DFT results

LAK gives rhombohedral Cs₃Ga₃Sb₂AsH₃ in R3, No. 146 a calculated band gap of 1.00 eV. HSE06 gives monoclinic Cs₂RbTlCl₄ in P2/m, No. 10 a calculated band gap of 4.96 eV. HSE06 gives rhombohedral CoGaCr₂O₆ in R3, No. 146 a calculated band gap of 3.51 eV. HISS predicts that NbMnAl2 in Imm2 has a calculated band gap of 0.41 eV.